Computed values

GaY in Cmcm by PBEsol => lowest Γ-point phonon frequency excluding acoustic modes (imaginary reported as negative) 98.38 cm-1
ordered Hg$_{0.75}$Zn$_{0.25}$Se in R3m, biaxial ε$_{∥}$ = +1%, (11-20) plane by PBEsol => lowest Γ-point phonon frequency excluding acoustic modes (imaginary reported as negative) 20.79 cm-1
PtWTa$_{6}$ in I4/mmm by HSE06 => lowest Γ-point phonon frequency excluding acoustic modes (imaginary reported as negative) 98.95 cm-1
CuCaAs in P6$_{3}$/mmc by HSE06 => lowest Γ-point phonon frequency excluding acoustic modes (imaginary reported as negative) 82.22 cm-1
CdAg2SnTe4 in I-42m by MACE-MPA-0 (machine-learned potential) => lowest Γ-point phonon frequency excluding acoustic modes (imaginary reported as negative) 31.66 cm-1
PdBaS$_{2}$O$_{6}$ in C2/c, using the BaPdSe$_{2}$O$_{6}$ cell parameters by r2SCAN => lowest Γ-point phonon frequency excluding acoustic modes (imaginary reported as negative) 30.18 cm-1, average electronic part of the relative permittivity 3.258, orientationally averaged refractive index in the long-wavelength limit 1.805
Cu3AsS4 in Pmn21, +0.5% biaxial strain in the (100) plane by PBEsol => lowest Γ-point phonon frequency excluding acoustic modes (imaginary reported as negative) 61.49 cm-1
Mo$_{2}$NbZrN$_{4}$ in Pmm2 by PET-OMat-S (machine-learned potential) => lowest Γ-point phonon frequency excluding acoustic modes (imaginary reported as negative) 162.8 cm-1
ScCu2Ga in P4/mmm by HSE06 => lowest Γ-point phonon frequency excluding acoustic modes (imaginary reported as negative) 108.3 cm-1
VTi$_{3}$C$_{2}$N$_{2}$ in P4mm by PBEsol => lowest Γ-point phonon frequency excluding acoustic modes (imaginary reported as negative) 195.0 cm-1, electronic mean free path ℓ at 300 K 3.212 nm
ordered In$_{0.5}$Al$_{0.5}$As in P3m1 by HSE06 => lowest Γ-point phonon frequency excluding acoustic modes (imaginary reported as negative) 59.19 cm-1
NiPtGeSi in Pmn2$_{1}$ by MACE-MPA-0 (machine-learned potential) => lowest Γ-point phonon frequency excluding acoustic modes (imaginary reported as negative) 62.94 cm-1